Computed values

r²SCAN run on Zr2PtIn (P4/mmm) finished: L* = 74, CIELAB a* = 0.00, b* coordinate in CIELAB colour space = 1, metric chroma C*_ab = 1
r²SCAN run on Ca2Ir3ZnGa4 (P-4m2) finished: L* = 82, CIELAB a* = 2, b* coordinate in CIELAB colour space = 5, metric chroma C*_ab = 6
r²SCAN run on Zr2Ni7 (C2/m) finished: L* = 81, CIELAB a* = 2, b* coordinate in CIELAB colour space = 3, metric chroma C*_ab = 4
r²SCAN run on Pt2Cu3Zn (Cmmm) finished: L* = 82, CIELAB a* = 0.00, b* coordinate in CIELAB colour space = 4, metric chroma C*_ab = 4
r²SCAN run on V12RhSi3 (Pmmm) finished: L* = 83, CIELAB a* = 0.00, b* coordinate in CIELAB colour space = 3, metric chroma C*_ab = 3
r²SCAN run on Ru2Pt3 (R-3m) finished: L* = 91, CIELAB a* = 2, b* coordinate in CIELAB colour space = 3, metric chroma C*_ab = 4
r²SCAN run on BaIr2In2 (I4/mmm) finished: L* = 79, CIELAB a* = 0.00, b* coordinate in CIELAB colour space = 1, metric chroma C*_ab = 1
r²SCAN run on Hf2TaC3 (Pnma) finished: L* = 62, CIELAB a* = -3, b* coordinate in CIELAB colour space = -9, metric chroma C*_ab = 9
r²SCAN run on Sc3Mg3Pd2 (P-62m) finished: L* = 83, CIELAB a* = 0.00, b* coordinate in CIELAB colour space = 9, metric chroma C*_ab = 9
r²SCAN run on SrPt3In3 (Pmmn) finished: L* = 82, CIELAB a* = 2, b* coordinate in CIELAB colour space = 10, metric chroma C*_ab = 10
r²SCAN run on Sr2AuSi (P21/m) finished: L* = 71, CIELAB a* = 5, b* coordinate in CIELAB colour space = 10, metric chroma C*_ab = 11
r²SCAN run on Y4Ni3Rh (Pmm2) finished: L* = 80, CIELAB a* = 1, b* coordinate in CIELAB colour space = 2, metric chroma C*_ab = 2
r²SCAN run on NiAl3 (P42/n) finished: L* = 85, CIELAB a* = 1, b* coordinate in CIELAB colour space = 1, metric chroma C*_ab = 1
r²SCAN run on LaRuGe3 (I4mm) finished: L* = 78, CIELAB a* = 2, b* coordinate in CIELAB colour space = 3, metric chroma C*_ab = 3
r²SCAN run on Y2Ga (I4/mcm) finished: L* = 68, CIELAB a* = 3, b* coordinate in CIELAB colour space = 2, metric chroma C*_ab = 3
r²SCAN run on Mg4Rh5Ga (P4/mmm) finished: L* = 78, CIELAB a* = 0.00, b* coordinate in CIELAB colour space = 3, metric chroma C*_ab = 3
r²SCAN run on Y3Mg3Rh2Ga (P-62m) finished: L* = 81, CIELAB a* = 1, b* coordinate in CIELAB colour space = -1, metric chroma C*_ab = 1
r²SCAN run on CoPtSn4 (P4/mmm) finished: L* = 80, CIELAB a* = -1, b* coordinate in CIELAB colour space = 3, metric chroma C*_ab = 3
r²SCAN run on CaIrPtSi2 (I-4m2) finished: L* = 77, CIELAB a* = -1, b* coordinate in CIELAB colour space = 15, metric chroma C*_ab = 15
r²SCAN run on LaRhPt2Ga4 (R-3m) finished: L* = 75, CIELAB a* = 0.00, b* coordinate in CIELAB colour space = 3, metric chroma C*_ab = 3
r²SCAN run on HfCoRhIn (F-43m) finished: L* = 74, CIELAB a* = -5, b* coordinate in CIELAB colour space = 3, metric chroma C*_ab = 6
r²SCAN run on Ba2AgIn2 (C2/m) finished: L* = 79, CIELAB a* = 1, b* coordinate in CIELAB colour space = -2, metric chroma C*_ab = 2
r²SCAN run on CaY2Au3In3 (Amm2) finished: L* = 80, CIELAB a* = 3, b* coordinate in CIELAB colour space = 7, metric chroma C*_ab = 7
r²SCAN run on CaPd2PtB (P4mm) finished: L* = 79, CIELAB a* = -2, b* coordinate in CIELAB colour space = -1, metric chroma C*_ab = 2